First-principles data

Q: What does r2SCAN+rVV10 give for neptunium tetrachloride in I4₁/amd?
A: The unit cell volume is 511.4 Å³ and the number of atoms in the cell is 20.